{"formula": "monoclinic NpNiBaO6", "sg": "C2, no. 5", "case": "calculated at 600 K", "xc": "r2SCAN+U", "lattice thermal conductivity (κ_l) along [100] [W/m·K]": 1.7, "lattice thermal conductivity along [010] [W/m·K]": 1.8, "lattice thermal conductivity along the c axis [W/m·K]": 1.3}
{"formula": "HfZrVS6", "sg": "P3m1", "xc": "MACE-MPA-0+D3(BJ) (machine-learned potential)", "ΔE_f [eV per atom]": -1.36}
{"formula": "tetragonal IrRb3O4", "sg": "I4/mmm, no. 139", "xc": "HSE06", "calculated energy gap [eV]": 1.74}
{"formula": "Fd-3m SrPd2 (100) on Cmcm TiSi2 (010)", "xc": "r2SCAN+rVV10", "ideal work of separation (W_sep) [J/m2]": 2.97, "minimum interfacial distance [Å]": 2.37, "work function of SrPd2 minus that of TiSi2 [eV]": -1.44}
{"formula": "tetragonal InLa4", "sg": "I4/m, no. 87", "xc": "r2SCAN", "cell volume per atom [Å³ per atom]": 33.2}
{"formula": "orthorhombic CuSrO2", "xc": "vdW-DF-cx", "cell volume per atom [Å³ per atom]": 14.3}
{"formula": "orthorhombic In5CuSc6", "sg": "Cmmm, no. 65", "xc": "r2SCAN", "Cu-site V_zz [×10²¹ V/m²]": -0.49, "EFG asymmetry parameter η at the Cu site": 0.23, "magnitude of the Cu quadrupole coupling constant [MHz]": 2.62, "highest Cu NQR frequency [MHz]": 1.32}
{"formula": "Pm-3m PdCu3 (111) on R-3m YOF (0001)", "xc": "r2SCAN+rVV10", "remark": "this method failed a lab check: work of separation", "ideal work of separation (W_sep) [J/m2]": 0.510}
{"formula": "monoclinic V5TaC4", "sg": "C2/m, no. 12", "case": "(100) face, t_film = 6.1 Å", "xc": "WC", "electron work function [eV]": 3.90}
{"formula": "tetragonal Ag3RhLa4", "sg": "P4/mmm, no. 123", "xc": "r2SCAN", "DOS at the Fermi level [per eV per atom]": 0.86}
{"formula": "cubic Sc2Ca3Si3O12", "sg": "Ia-3d, no. 230", "xc": "r2SCAN+U, at the excited state's structure", "Ce³⁺ 5d level depth below the CBM [eV]": 1.07}
{"formula": "shandite-type Pb2Pd3Se2", "case": "(10-11) face, terminated by a half-occupied layer of PdPb over Se", "xc": "r2SCAN", "isotropic surface stress f (tensile positive) [N/m]": 0.9}
{"formula": "Tl2MnSnTe4", "sg": "I-42m", "xc": "r2SCAN + SOC", "orbital moment per Te atom (M ∥ c) [μB]": -0.001, "local orbital moment on Te for spin quantisation along the a axis [μB]": -0.002}
{"formula": "triclinic Fe2TlKBr8", "sg": "P-1, no. 2", "xc": "r2SCAN+U+rVV10", "m_e* (DOS) [m_e]": 7.3, "effective conduction band density of states (300 K) [per cm³]": 5e+20, "spacing of the two lowest conduction bands in the spin channel of the CBM [eV]": 0.00, "hole effective mass [m_e]": 4.4, "m_h* (DOS) [m_e]": 6.4, "300 K effective density of valence-band states N_V [per cm³]": 4.1e+20}
{"formula": "cubic ordered Mg0.75Zn0.25O", "sg": "Pm-3m, no. 221", "case": "substitutional Al on the Mg site (Al_Mg)", "xc": "HSE06", "(+/0) level relative to the valence band maximum [eV]": 4.17, "(+/0) level's depth below the conduction band minimum [eV]": 0.03}
{"formula": "tetragonal HfSi3C4", "sg": "P-4m2, no. 115", "xc": "HSE06", "calculated energy gap [eV]": 1.41}
{"formula": "tetragonal Zr2SrBaO6", "sg": "I-42m, no. 121", "xc": "PBEsol", "ΔE_f [eV per atom]": -3.38}
{"formula": "hexagonal In3AgPdIrY3", "sg": "P-6, no. 174", "xc": "r2SCAN", "per-atom electron population of the occupied Y(4d) states": 2.0, "band center ε_4d − E_F of occupied Y states [eV]": -2.29, "per-atom electron population of the occupied Ir(5d) states": 8.1, "band center ε_5d − E_F of occupied Ir states [eV]": -2.42, "per-atom electron population of the occupied Pd(4d) states": 9.3, "band center ε_4d − E_F of occupied Pd states [eV]": -3.03}
{"formula": "orthorhombic InNb2Hf", "sg": "Imm2, no. 44", "xc": "r2SCAN", "per-atom electron population of the occupied Hf(5d) states": 2.9, "band center ε_5d − E_F of occupied Hf states [eV]": -1.65, "per-atom electron population of the occupied Nb(4d) states": 4.3, "band center ε_4d − E_F of occupied Nb states [eV]": -1.52, "per-atom electron population of the occupied In(5s) states": 1.0, "band center ε_5s − E_F of occupied In states [eV]": -6.36}
{"formula": "hexagonal In2NiLu6", "sg": "P-62m, no. 189", "xc": "PBEsol", "cell volume per atom [Å³ per atom]": 24.2}
{"formula": "rhombohedral PbLi8O6", "sg": "R-3, no. 148", "case": "missing O atom (V_O)", "xc": "HSE06", "remark": "further charges may be stable", "(2+/0) level relative to the valence band maximum [eV]": 2.12, "(2+/0) level's depth below the conduction band minimum [eV]": 1.96}
{"formula": "tetragonal AuRh5La8", "sg": "I-4, no. 82", "xc": "r2SCAN", "ΔE_f [eV per atom]": -0.75}
{"formula": "orthorhombic In2RhBa", "sg": "Cmcm, no. 63", "xc": "r2SCAN", "real dielectric function ε_1(633 nm)": -3.0, "imaginary part of the dielectric function at 633 nm": 14}
{"formula": "Ba3TiS5", "sg": "I4/mcm", "case": "interstitial S", "xc": "r2SCAN+rVV10 with HSE06 band edges", "E_ZPL (hole capture, initial charge -2) [eV]": 1.75, "reorganization energy for hole capture by the q = -2 defect [eV]": 0.91, "mean phonon energy ħω for hole capture at q = -2 [meV]": 25, "lower bound on the Huang–Rhys factor S for hole capture in charge state -2": 36.9, "classical barrier for nonradiative hole capture in charge state -2 [eV]": 0.19, "luminescence peak if a centre of charge -2 captures a hole radiatively [eV]": 0.84}
{"formula": "double perovskite IrCaSr2O6", "xc": "r2SCAN", "ΔE_f [eV per atom]": -2.37}
{"formula": "monoclinic KH4C2PO6", "sg": "P21, no. 4", "case": "n-type conduction", "xc": "HSE06 + SOC", "remark": "The electrons are so heavy that they may hop rather than move in bands, which the calculation assumes", "maximum PF/τ at room temperature [×10¹⁰ W/(m K² s)]": 6.8, "maximum PF/τ at 600 K [×10¹⁰ W/(m K² s)]": 5.6, "maximum PF/τ at 900 K [×10¹⁰ W/(m K² s)]": 4.2}
{"formula": "orthorhombic CaNi2O9P2", "sg": "Pnma, no. 62", "xc": "r2SCAN+U", "Fermi-level DOS projected onto Ca 3d orbitals (per eV per Ca atom)": 0.013, "Fermi-level DOS projected onto Ni 3d orbitals (per eV per Ni atom)": 0.19, "Fermi-level DOS projected onto P 3p orbitals (per eV per P atom)": 0.003, "Fermi-level DOS projected onto O 2p orbitals (per eV per O atom)": 0.13}
{"formula": "CdMn3Se2Te2", "sg": "R3m", "xc": "LDA", "remark": "not the ground state", "D(E) averaged from about 0.2 eV below to about 0.2 eV above E_F [states/eV per atom]": 0.370, "spin polarisation of the electronic states near the Fermi level [%]": -77.96, "maximum atom-resolved spin moment [μB]": 4.763}
{"formula": "Ni6SnS2", "sg": "I4mm", "xc": "r2SCAN", "Bader partial charge averaged over Ni sites [e]": 0.12, "Bader partial charge averaged over Sn sites [e]": 0.56, "Bader partial charge averaged over S sites [e]": -0.64}
{"formula": "orthorhombic NpTlK2O5", "sg": "Immm, no. 71", "xc": "r2SCAN", "per-atom electron population of the occupied Np(6d) states": 1.8, "band center ε_6d − E_VBM of occupied Np states [eV]": -3.46, "per-atom electron population of the occupied Np(5f) states": 3.5, "band center ε_5f − E_VBM of occupied Np states [eV]": -2.11, "per-atom electron population of the occupied O(2p) states": 4.6, "band center ε_2p − E_VBM of occupied O states [eV]": -2.10}
{"formula": "orthorhombic Pd2NiW3Ti6", "sg": "Immm, no. 71", "xc": "PBEsol", "calculated energy gap [eV]": 0.00}
{"formula": "LaCu2Ga2", "sg": "I4/mmm", "xc": "r2SCAN", "unscreened free-electron (Drude) plasma energy [eV]": 5.45, "lowest principal unscreened plasma frequency [eV]": 4.09, "position of the lowest plasmon resonance [eV]": 13.26, "plasmonic figure of merit −ε′/ε″ at 633 nm": 0.68, "solar absorptance of an opaque sample [%]": 36, "daylight transmittance of a 10 nm film [%]": 35}